First-principles data

[r2SCAN+rVV10] La2GeCl2 [P-3m1]: total magnetic moment = 0.00 μB/formula unit
[DFT-r2SCAN] CaBeTe2 [Fdd2]: net magnetisation per formula unit = 0.00 μB
[vdW-DF2] MnZnCr3AlSe8 [R3m] (remark: another spin order may be lower): total magnetic moment = 14.0 μB per formula unit
[DFT-r2SCAN] Li2AgSn2 [I41/amd]: total magnetic moment per formula unit = 0.00 μB
[DFT-r2SCAN] Fe4AlGeO8 [P21]: total magnetic moment per formula unit = 17.00 μB
[r2SCAN+D4] antimony telluride [P-3m1]: net magnetisation per formula unit = 0.00 μB
[DFT-r2SCAN] YSc2Te3 [P6_3/mmc]: magnetic moment = 0.00 μB per formula unit
[DFT-r2SCAN] SrAc2O4 [R-3m]: total spin moment = 0.00 μB/formula unit
[DFT (LDA)] CoFCl [P2_1/m] (remark: another spin order may be lower): total spin moment per formula unit = 3.0 μB
[LDA+U] Na3Li3Zn2NiO6 [P31m] (remark: another spin order may be lower): net magnetisation per formula unit = 2.00 μB
[DFT-r2SCAN] Sc2Mg3Ru [P4/mmm]: net moment = 0.00 μB/formula unit
[HSEsol] natalyite (NaVSi2O6) (remark: in its own antiferromagnetic order): net moment = 0.00 μB/formula unit
[DFT-PBEsol] Pd3Ni5 [P2/m] (remark: another spin order may be lower): magnetic moment = 4.47 μB per formula unit
[DFT-r2SCAN] Pd2Ag2Zn [I4/mmm]: total spin moment per formula unit = 0.00 μB
[MS-PBEl] FeCo3Al2 [P4/mmm]: total spin moment per formula unit = 5.24 μB
[DFT-r2SCAN] Ca3Mg7Pt4 [C2/m]: total spin moment per formula unit = 0.00 μB
[r2SCAN+rVV10] Be4VS5 [P3m1]: net magnetisation per formula unit = 0.00 μB
[DFT-r2SCAN] Ti3Ga2N2 [P-3m1]: magnetic moment per formula unit = 0.00 μB
[DFT-r2SCAN] Ca3Lu(BO3)3 [Ama2]: magnetic moment = 0.00 μB per formula unit
[r2SCAN+rVV10] Na3Zn2AuO3 [P-62m]: net moment per formula unit = 0.00 μB
[DFT-r2SCAN] Cs2TeO3 [P-3]: net moment = 0.00 μB/formula unit
[r2SCAN+rVV10] BiTeSe3 [P2_1/m]: net moment = 0.00 μB/formula unit
[DFT-r2SCAN] UNp2Pu3N6 [C2/m]: net magnetic moment = 0.00 μB/formula unit
[DFT-r2SCAN] LaY3Mn4O12 [P-42m] (remark: another spin order may be lower): net magnetic moment = 16.0 μB/formula unit
[DFT-r2SCAN] CrRhSn2 [Amm2]: net magnetic moment = 0.23 μB/formula unit
[r2SCAN+rVV10] CdSnSe3 [C222_1]: net magnetic moment = 0.00 μB per formula unit
[WC] Mn2Ag4GaPb [R-3m] (remark: another spin order may be lower): total magnetic moment = 8.46 μB per formula unit
[rev-vdW-DF2] VP2O6F2 [P-3] (remark: another spin order may be lower): magnetic moment = 1.00 μB/formula unit
[DFT-PBE] Li2RhGa [F-43m]: total spin moment per formula unit = 0.00 μB
[DFT-r2SCAN] Y4PSe3 [I4/mmm]: magnetic moment per formula unit = 0.00 μB
[DFT-r2SCAN] Fe3As [Cmcm]: magnetic moment = 7.98 μB/formula unit
[DFT-r2SCAN] Ra4Ba4PtHf7O24 [P-3m1]: total magnetic moment per formula unit = 0.00 μB